Task: estimate the r2SCAN with spin–orbit coupling result for holes in CaGeF6 (R-3) (remark: The holes are so heavy that they may hop rather than move in bands, which the calculation assumes).
Answer: Seebeck coefficient at 300 K (doping 1e+18 per cm³) 920 μV/K, Seebeck coefficient at 300 K (doping 1e+19 per cm³) 722 μV/K, Seebeck coefficient at 300 K (doping 1e+20 per cm³) 523 μV/K and Seebeck coefficient at 300 K (doping 1e+21 per cm³) 327 μV/K

Q: What does r2SCAN with spin–orbit coupling give for CB electrons in tetragonal Ba₄Zr₃O₁₀ (I4/mmm)?
A: The Seebeck coefficient at 300 K (doping 1e+18 per cm³) is -482 μV/K, the Seebeck coefficient at 300 K (doping 1e+19 per cm³) is -286 μV/K, the Seebeck coefficient at 300 K (doping 1e+20 per cm³) is -109 μV/K and the Seebeck coefficient at 300 K (doping 1e+21 per cm³) is -44 μV/K.

Q: What does HSE06 with spin–orbit coupling give for CB electrons in monoclinic AuBS₂ (C2/c)?
A: The Seebeck coefficient at 300 K (doping 1e+18 per cm³) is -654 μV/K, the Seebeck coefficient at 300 K (doping 1e+19 per cm³) is -456 μV/K, the Seebeck coefficient at 300 K (doping 1e+20 per cm³) is -262 μV/K and the Seebeck coefficient at 300 K (doping 1e+21 per cm³) is -88 μV/K.

Q: What does r2SCAN with spin–orbit coupling give for CB electrons in cubic carnegieite NaAlSiO₄?
A: The Seebeck coefficient at 300 K (doping 1e+18 per cm³) is -409 μV/K, the Seebeck coefficient at 300 K (doping 1e+19 per cm³) is -218 μV/K and the Seebeck coefficient at 300 K (doping 1e+20 per cm³) is -69 μV/K.

Task: estimate the r2SCAN with spin–orbit coupling result for CB electrons in triclinic Y₃AgO₆ (P1̄) (remark: The undoped crystal's own electrons and holes change the coefficient by 10 μV/K or more up to 10¹⁸ per cm³ at 900 K, and the second set's often at heavier doping and lower temperature too. Those values hang on the gap, and on giving electrons and holes the same relaxation time. r2SCAN usually makes a gap too narrow. HSE06 gives these bands a gap of 2.47 eV).
Answer: Seebeck coefficient at 300 K (doping 1e+18 per cm³) -590 μV/K, Seebeck coefficient at 300 K (doping 1e+19 per cm³) -393 μV/K, Seebeck coefficient at 300 K (doping 1e+20 per cm³) -204 μV/K and Seebeck coefficient at 300 K (doping 1e+21 per cm³) -68 μV/K

Q: What does r2SCAN with spin–orbit coupling give for p-type carriers in monoclinic SbAsSe₃ (P2₁/m) (remark: The undoped crystal's own electrons and holes change the coefficient by 10 μV/K or more up to 10¹⁹ per cm³ at 600 K and up to 10²⁰ at 900 K, and the second set's often at heavier doping and lower temperature too. Those values, of which some even have their sign reversed, hang on the gap, and on giving electrons and holes the same relaxation time. r2SCAN usually makes a gap too narrow. HSE06 gives these bands a gap of 0.54 eV)?
A: The Seebeck coefficient at 300 K (doping 1e+18 per cm³) is 583 μV/K, the Seebeck coefficient at 300 K (doping 1e+19 per cm³) is 390 μV/K, the Seebeck coefficient at 300 K (doping 1e+20 per cm³) is 199 μV/K and the Seebeck coefficient at 300 K (doping 1e+21 per cm³) is 56 μV/K.

Task: estimate the r2SCAN with spin–orbit coupling result for electrons in GeOF2 (Pnna).
Answer: Seebeck coefficient at 300 K (doping 1e+18 per cm³) -433 μV/K, Seebeck coefficient at 300 K (doping 1e+19 per cm³) -240 μV/K and Seebeck coefficient at 300 K (doping 1e+20 per cm³) -85 μV/K

Q: What does r2SCAN with spin–orbit coupling give for holes in PbZrO3 (Imma)?
A: The Seebeck coefficient at 300 K (doping 1e+18 per cm³) is 532 μV/K, the Seebeck coefficient at 300 K (doping 1e+19 per cm³) is 336 μV/K, the Seebeck coefficient at 300 K (doping 1e+20 per cm³) is 159 μV/K and the Seebeck coefficient at 300 K (doping 1e+21 per cm³) is 61 μV/K.